Computed values

formula; symmetry; case; theory; remark; result
Bi2CuO4 (copper bismuthate); I4cm; -; r²SCAN and HSE06; signs depend on the cell's orientation; "piezo coefficient d15 -26.8 pC/N; piezo coefficient d31 -4.4 pC/N; piezo coefficient d33 -5.9 pC/N"
Y4PtAl; F-43m; -; r²SCAN; -; "Y–Pt nearest-neighbor distance 2.84 Å; Al–Al nearest-neighbor distance 3.00 Å; Y–Al nearest-neighbor distance 3.32 Å"
zinc-blende gallium(III) arsenide; F-43m; oxygen-hydrogen pair (O_As–H_i); HSE; -; "net spin moment at charge +2 0 μ_B; net spin moment at charge 0 0 μ_B"
Cs4PrDy2BiSeS7; Cm; -; r²SCAN; 4f moments left out; total magnetic moment per atom 0.00 μ_B/atom
V2FeRu3; P4/mmm; -; r²SCAN; -; bulk modulus K 247 GPa
CaScVO4; Pnma; -; HSE; -; calculated electronic band gap 2.91 eV
SrCaGa4O8; Imm2; -; r²SCAN; -; "electron Fröhlich coupling constant 2.58; e⁻ polaron binding energy 121 meV; electron polaron mass 0.61 m0; average energy of the polar longitudinal-optic modes 45 meV"
Mo5Si3; P63/mcm; -; r²SCAN; -; "Vzz(Si) 3.65 ×10²¹ V/m²; η of the EFG at Si 0.57"
W2ReC3; P-62c; -; r²SCAN; -; E_form -0.10 eV/atom
Rh6Ir2Pt; C2/m; -; HSE; -; calculated electronic band gap 0.00 eV
LuOsH5; Cmcm; -; r²SCAN; -; cell volume per atom 8.3 Å3/atom
Cs2LiRuC6N6; Fm-3m; -; HSE12; -; max. atomic spin moment ms 0.792 μ_B
Na2UPuN4; P2/m; -; HSE; -; calculated electronic band gap 1.91 eV
Ba6TeSe2S3; C2/m; -; r²SCAN+rVV10 shifted to the HSE06 gap; -; "long-wavelength refractive index 2.19; high-frequency dielectric constant 4.79; index of refraction n for 589 nm light 2.33; optical birefringence (λ → ∞) 0.004; birefringence (λ = 589 nm) 0.007; direct absorption onset at α = 1 μm⁻¹ 2.88 eV"
Cr(SO4)F; P-1; -; r²SCAN+U and HSE06; -; "high-frequency dielectric constant 2.94; ε_ionic 3.27; optical refractive index 1.72; birefringence δ 0.077; normal-incidence reflectance below the band gap 0.069; electronic polarizability 7.69 Å³ per formula unit"
Ba2Au4Zn3Ga; P-4m2; +1.5% equibiaxial strain in (001); mBEEF; -; N(E) within ~0.2 eV of EF 0.371 states/eV per atom
CH3Cl; Cmc21; at 3 GPa; HSE06+D3; -; minimum optical phonon frequency ω_min at the Γ point (imaginary modes negative) 96.78 cm^-1
Co2MnGa; P4/mmm; -; r²SCAN; -; "gallium 4p occupation number per atom 2.6; occupied Ga 4p band center relative to the Fermi level -3.90 eV"
LaYCr2O8; I-4m2; -; r²SCAN+U with the gap of HSE06, with independent particles; -; "film extinction coefficient at 365 nm 0.06; thin-film refractive index (n) at λ = 365 nm 2.11"
wurtzite ZnO; P63mc; Li on Zn's site next to a vacancy of O; HSE; -; "net spin moment at charge +1 0 μ_B; net spin moment at charge -1 0 μ_B"
GdLuCu2O2S2; P4mm; -; r²SCAN; -; "Vzz(O) -1.18 ×10²¹ V/m²; η of the EFG at O 0.97; O quadrupolar coupling constant CQ (absolute value) 0.733 MHz; highest nuclear quadrupole resonance frequency of oxygen 0.195 MHz"
Ti2SnS4; C2/m; -; r²SCAN; metallic, and in good metals electrons carry most of the heat; "B/G 2.06; longitudinal speed of sound 4.87 km s⁻¹; shear sound velocity 2.64 km s⁻¹; Debye velocity 2.95 km s⁻¹; Debye temperature (ΘD) 317 K; amorphous limit of the lattice thermal conductivity 0.74 W m⁻¹ K⁻¹"
RbInMo2O8 (rubidium indium molybdate); P-3m1; -; r²SCAN; -; "shear modulus μ 18 GPa; Young's modulus 45 GPa"
MgAg2SiS4; I-42m; -; GGA-PBEsol; -; calculated direct gap Eg,dir 1.482 eV